{"compound": "monoclinic Be2MgS3", "space_group": "#9", "method": "HSE06", "volume of the conventional unit cell (Z = 4) [Å³]": 402.2, "volume per atom [Å³]": 16.76}
{"compound": "orthorhombic WNb2Ti3N6", "space_group": "#65", "method": "PBEsol", "unit-cell volume (24 atoms) [Å³]": 236.0}